First-principles data

crystal; space group; system; functional; result
Al2PSb; R3m; +0.75% uniaxial strain along [0001]; HSE06; "a-axis length 4.104 Å; lattice constant c 40.79 Å; density ρ 3.462 g cm⁻³; average nearest-neighbour interatomic distance 2.472 Å; shortest bond length from Al to its first coordination sphere 2.381 Å; distance from aluminum to the furthest atom in its first coordination sphere 2.669 Å"
Sc3Pd2Cu; P4/mmm; -; vdW-DF3-opt1; ΔH_f -0.72 eV atom⁻¹
Hf3ZrCN3; Pm-3m; +0.8% biaxial strain in the (110) plane; r²SCAN; atomic volume 12.1 Å^3/atom
LaPd4In2Sn; R-3m; -; r²SCAN; "mean Bader atomic volume of lanthanum 22.9 Å3; mean Bader atomic volume of palladium 21.2 Å3; mean Bader atomic volume of indium 19.4 Å3; mean Bader atomic volume of tin 16.8 Å3"
BaY2O4; Pnma; electrons; r2SCAN + spin-orbit coupling; "absolute Seebeck coefficient S(T = 600 K) at doping level N = 1e+18 cm⁻³ -547 μV/K; absolute Seebeck coefficient S(T = 600 K) at doping level N = 1e+19 cm⁻³ -350 μV/K; absolute Seebeck coefficient S(T = 600 K) at doping level N = 1e+20 cm⁻³ -167 μV/K; absolute Seebeck coefficient S(T = 600 K) at doping level N = 1e+21 cm⁻³ -39 μV/K"
K2Be2AmF8; R-3m; -; r²SCAN; "electron DOS effective mass 0.36 mₑ; N_C (300 K) 5.4e+18 cm⁻³; energy separation to the next conduction band of the same spin 2.24 eV; energy separation to the opposite-spin conduction band minimum 0.56 eV; valence band DOS mass 33 mₑ; valence-band effective DOS at 300 K 4.7e+21 cm⁻³"
Bi2GeSe4; R3m; -; r2SCAN and r2SCAN+rVV10; static dielectric constant 51.0
K2HgSnSe4; I-42m; neutral Se vacancy (VSe), 32-atom cell, from the pure elements; PBEsol; formation energy 1.16 eV
Sr2CaRuO6; Fm-3m; -; r²SCAN; "shortest Ru–O bond length 1.90 Å; shortest Ca–O bond length 2.20 Å; shortest Sr–O bond length 2.90 Å"
NbRu2; Immm; -; r²SCAN; net spin moment 0.00 Bohr magnetons per atom
LuCrO4Cl; C2/m; -; r²SCAN; "electron DOS effective mass 3.0 mₑ; N_C (300 K) 1.3e+20 cm⁻³; CB1–CB2 separation 0.08 eV; m_h* 1.4 mₑ; valence band DOS mass 9.3 mₑ; valence-band effective DOS at 300 K 7.1e+20 cm⁻³"
Ca5Ag2Ge; I4/mcm; -; r²SCAN; "G-modulus 16.9 GPa; Young's modulus of elasticity 43.8 GPa; ν 0.29; density ρ 3.55 g cm⁻³; bulk modulus (K) 34.9 GPa; A^U 1.0"
ZnAl2S4; Fd-3m; Li on Zn's site, in the growth that favours it most; r2SCAN with HSE06 band edges; formation energy ΔE_f with the Fermi level at the center of the bandgap -0.01 eV
ZrNbNi3Si; R3m; -; r²SCAN; "largest atom-resolved magnetic moment 0.67 Bohr magnetons; saturation magnetization 0.33 T; unsigned degree of spin polarisation at E_F 34 %; magnetic energy difference ΔE = E_other − E_FM (lowest-energy other order) 21 meV per magnetic atom"
Ca2RhIn6; P-3m1; -; r²SCAN; worst-axis resistivity scaling figure of merit ρ_0 × λ 18.0 ×10⁻¹⁶ Ω m²
Na2LiWO3F3; R3; -; HSE06; conduction-band effective mass 2.82 mₑ